DFT results

| Formula | Space group | Theory | Remark | Excess enthalpy over a mechanical mixture of Fm-3m SnP and Fm-3m LaP [meV/atom] |
|---|---|---|---|---|
| LaSnP2 | P4/mmm | r2SCAN | doubtful: the cell and its end members may not have kept one structure | 150.0 |